| Compound | Symmetry | Method | Result |
|---|---|---|---|
| anti-Ruddlesden–Popper Ca4As2O | I4/mmm | PBEsol | volume of the conventional unit cell 310.5 Å³; number of atoms in the cell 14 |
| Ti5S8 | C2/m | r2SCAN | volume of the conventional unit cell 471.6 Å³; number of formula units Z 2; volume per atom 18.14 Å³ |
| SrTiF6 | R-3m | rev-vdW-DF2 | unit cell volume (hexagonal axes, Z = 3) 317.1 Å³ |
| Ti12AgC8O8 | R-3m | r2SCAN | volume of the conventional unit cell (hexagonal axes, Z = 3) 1019 Å³; volume per atom 11.71 Å³ |
| olivine-type Ca2SiSe4 | - | HSEsol | unit cell volume (Z = 4) 775.3 Å³ |
| Cr2ZrO8 | P-3m1 | r2SCAN | volume of the conventional unit cell (Z = 1) 166.1 Å³; volume per atom 15.10 Å³ |
| C4Te6 | P21/c | rVV10 | unit cell volume 547.2 Å³; number of atoms in the cell 20 |
| AuSn2 | I4/mmm | PBEsol | unit-cell volume 137.5 Å³; number of atoms in the cell 6 |
| KSr3Br7 | C2/m | r²SCAN+rVV10 | volume of the conventional unit cell 759.9 Å³; number of atoms in the cell 22; volume per atom 34.54 Å³ |
| CoPt7 | Fm-3m | MEAM (force field) | volume of the unit cell 470.7 Å³; number of atoms in the cell 32 |
| Cs2ScCl5 | P4/mmm | r2SCAN | unit-cell volume (Z = 1) 285.3 Å³; volume per atom 35.67 Å³ |
| Co9In2Ga8 | I4/mmm | r2SCAN | cell volume V 482.2 Å³; number of atoms in the cell 38; volume per atom 12.69 Å³ |